Calculated properties

| Formula | Symmetry | Functional | Formation energy [eV/atom] |
|---|---|---|---|
| V5Li2F12 | P-3 | r²SCAN+rVV10 | -3.01 |
| WLi2NaO3F3 | P21/m | r²SCAN+rVV10 | -2.78 |
| SrSc2O4 (strontium scandate) | Cmcm | GGA-PBE | -3.31 |
| PbHgPd3S2 | R-3m | r2SCAN meta-GGA | -0.41 |